Computed values

| Compound | Space group | Functional | Result |
|---|---|---|---|
| Cd2YAsO6 | R3, rhombohedral | MACE-MPA-0 (machine-learned potential) | cell volume V (hexagonal axes) 379.5 Å³; number of atoms in the cell 30 |
| AlIn | P4/mmm, tetragonal | PBE | conventional cell volume 44.69 Å³; number of formula units Z 1; volume per atom 22.34 Å³ |
| Eu3Ga2P4 | C2/c, monoclinic | PBE+U | unit cell volume (36 atoms) 886.3 Å³; volume per atom 24.62 Å³ |
| potassium tungstate | C2/m, monoclinic | r2SCAN+rVV10 | cell volume (Z = 4) 497.0 Å³ |
| La2PtAs2 | P6_3/mmc, hexagonal | r2SCAN | unit-cell volume (10 atoms) 254.5 Å³ |
| rubidium hexafluoroarsenate | R-3, rhombohedral | PBE | volume of the conventional unit cell (hexagonal axes) 432.1 Å³; number of formula units Z 3 |
| Lu2IrCo | P4/mmm, tetragonal | PBEsol | unit cell volume (Z = 1) 70.15 Å³ |
| titanium diselenide | P6_3/mmc, hexagonal | LDA | unit cell volume 122.3 Å³; number of atoms in the cell 6 |